| Formula | Space group | Functional | Remark | Result |
|---|---|---|---|---|
| MgCu2Cl6 | C2/m | DFT (LDA) | doubtful: the run may have ended in a false, metastable or unconverged electronic or spin state | net spin moment 0.00 μ_B/atom |
| Ca3Si2O7 | Ima2 | r2SCAN+U ΔSCF, scaled to measurement | - | estimated energy of the first Ce³⁺ 4f–5d absorption band 3.40 eV |
| Sc8C4O | R-3m | DFT (r2SCAN) | - | ρλ along the worst axis 145 ×10⁻¹⁶ Ω m² |
| NbRhPd2 | I4/mmm | DFT (r2SCAN) | - | heat of formation -0.42 eV/atom |